When RuGaAl (space group P4/nmm) is calculated with r2SCAN, from the Fermi surface, the ⟨ħω_p⟩ is 1.01 eV.